First-principles data

DFT-r2SCAN predicts that Li2 Pb1 S4 Si1 (space group I-42m) has a convex hull distance ΔE$_{hull}$ of 0.0 meV/atom, a cohesive energy of the solid of 3.90 eV per atom, a density ρ of 3.84 g/cm^3 and a DFT+SOC formation energy of -1.058 eV per atom. r2SCAN+rVV10 predicts that Sn4SeS3C4N4F4 (space group Pm) has a ΔH$_{f}$ of -0.68 eV per atom. DFT-PBEsol gives Al2 Ga1 Lu2 N5 (space group R-3m) a static k value of 38.0. DFT-HSE06 predicts that C$_{12}$H$_{14}$O$_{10}$ (space group P-1) has a calculated min. direct gap of 4.17 eV and a calculated band gap including spin-orbit coupling of 4.17 eV. r2SCAN+U shifted to the HSE06 gap predicts that SrFeRhO6 (space group P312) has a calculated onset–gap separation (E$_{onset}$ − E$_{gap}$) of 0.01 eV, a direct absorption edge (α = 10 μm⁻¹) of 1.89 eV, an absorption coefficient at 589 nm from direct transitions of 1.4 per μm and a theoretical maximum power conversion efficiency of a 0.5 μm thick solar cell from direct absorption of 28.1 %. DFT-r2SCAN gives Bi2 F1 O4 Y1 (space group P4/mmm) an electron density-of-states effective mass of 0.29 m₀, a N$_{C}$ (300 K) of 3.9e+18 per cm³, an energy offset of the second conduction band from the first of 3.03 eV, a hole effective mass m$_{h}$* of 1.1 m₀, a m*$_{DOS}$,h of 4.0 m₀ and a valence band effective density of states N$_{v}$ at room temperature of 2e+20 per cm³. DFT-r2SCAN predicts that Al1 Ca1 Mg1 Y1 (space group P4mm) has an EFG V$_{zz}$ (Ca) of -0.50 ×10²¹ V/m², a (V$_{xx}$ − V$_{yy}$)/V$_{zz}$ at the Ca site of 0.00, a modulus of the calcium nuclear quadrupole coupling e²Qq/h of 0.491 MHz, a max. NQR freq. (Ca) of 0.105 MHz, an EFG V$_{zz}$ (Y) of 2.75 ×10²¹ V/m² and a (V$_{xx}$ − V$_{yy}$)/V$_{zz}$ at the Y site of 0.00. MS1 predicts that the (100) face of Ga1 In1 Te3 (space group C2) (6.4 Å thick film) has an E$_{vac}$ − E$_{VBM}$ of 5.47 eV. r2SCAN+rVV10 predicts that As2 Ba2 Na3 P1 Sr1 (space group Amm2) has a Ba 5p electron count per atom (filled states) of 6.0, an occupied Ba 5p band center relative to the valence band maximum of -13.20 eV, an As 4s electron count per atom (filled states) of 1.8, an occupied As 4s band center relative to the valence band maximum of -9.00 eV, an As 4p electron count per atom (filled states) of 4.9 and an occupied As 4p band center relative to the valence band maximum of -0.99 eV. r2SCAN+rVV10 gives Co1 Gd7 I12 (space group P1) an average Gd Bader charge of 1.54 e, an average Co Bader charge of -2.45 e and an average I Bader charge of -0.69 e. DFT-r2SCAN predicts that the (10-11) face of F6 Ga1 Rh1 (space group R-3) (top layer a half-occupied layer of Ga, then F, from the bulk band edges) has an E$_{vac}$ − E$_{VBM}$ of 7.07 eV. HSE06 + spin-orbit coupling predicts that S6 Sn1 Te2 (space group C2/m) has a Seebeck coefficient at zero doping and 600 K with 1/τ(E) ∝ DOS(E) of -910 μV/K and a Seebeck coefficient at zero doping and 900 K with 1/τ(E) ∝ DOS(E) of -592 μV/K. r2SCAN+rVV10 gives ordered Mg$_{0.5}$Cd$_{0.5}$Te (space group R3m) a percentage change in lattice constant a for a volume change of 1% of 0.33 and a per cent change in c-axis length for a unit-cell volume change of 1 per cent of 0.34. DFT-r2SCAN predicts that SrMg2Au4Al (space group R-3m) has an EFG V$_{zz}$ (Sr) of -0.02 ×10²¹ V/m², an EFG V$_{zz}$ (Mg) of 1.07 ×10²¹ V/m², a (V$_{xx}$ − V$_{yy}$)/V$_{zz}$ at the Mg site of 0.00, a modulus of the magnesium nuclear quadrupole coupling e²Qq/h of 5.14 MHz, a max. NQR freq. (Mg) of 1.54 MHz and an EFG V$_{zz}$ (Al) of 0.52 ×10²¹ V/m². DFT-r2SCAN gives Au1 C2 Hf4 N1 (space group R-3m) a ΔH$_{f}$ of -1.20 eV per atom. r2SCAN+rVV10 predicts that Rb1 S8 Sn4 (space group C2/m) has a d$_{NN}$(Sn–S) of 2.58 Å and a d$_{NN}$(Rb–S) of 3.37 Å.